Computed values

Within r2SCAN+rVV10, the yttrium platinum germanide YPt3Ge (space group P4mm) is found to have a unit cell volume of 92.44 Å³ and a number of formula units Z of 1.
the rhodium platinum germanide RhPtGe2 (space group Pmc21) was studied in DFT (r2SCAN), where its unit cell volume (Z = 2) equals 125.8 Å³.
Within SevenNet-l3i5 (machine-learned potential), Ge3CSi16 (space group P1) is found to have a unit cell volume (Z = 1) of 396.2 Å³.
Within HSEsol, magnesium telluromolybdate (space group P312) is found to have a unit cell volume (Z = 1) of 104.0 Å³.
Within MACE-MPA-0 (machine-learned potential), intermetallic RuAuCd2In2 (space group P4/mmm) is found to have a unit cell volume (Z = 4) of 555.4 Å³.
Li2MgHgBi2 (space group P-4m2) was studied in PET-OMAD-S (machine-learned potential), where its unit cell volume (6 atoms) equals 156.8 Å³.
intermetallic YRe4Al8 (space group I4/mmm) was studied in DFT (r2SCAN), where its unit cell volume (26 atoms) equals 420.2 Å³ and its volume per atom equals 16.16 Å³.
SbFeO3 (space group P4mm) was studied in DFT-PBEsol (remark: not the ground state), where its unit cell volume (Z = 1) equals 64.18 Å³.